Simulation summary

With a learned potential, at 300 K with vibrations, on a structure that the potential relaxed and DFT didn't, we obtain for Gd3Co8 (Im-3m) a volume at 300 K from a machine-learned potential including vibrational effects of 15.49 Å^3/atom.
Calculations on IrAsS (Pca21) with r²SCAN yield a band gap pressure coefficient of -7.2 meV/GPa, a computed band-gap deformation potential dE_g/d ln V of 1.32 eV and a bulk modulus of elasticity of 182 GPa.
Calculations on BaCu2SnS4 (P3_121) with HSE06 + SOC yield an undoped electrical conductivity over relaxation time at 900 K of 0.00023 ×10¹⁸ per Ω m s.
With r²SCAN, we obtain for Ga-site Ge adjacent to the Ga vacancy in β-Ga2O3 (remark: the host may rearrange around Ge_Ga–v_Ga(+1); v_Ga can rearrange into a lower defect) a binding energy of the complex for Ge_Ga^{+} + V_Ga^{0} → (Ge_Ga-V_Ga)^{+} (positive if bound) of 0.20 eV.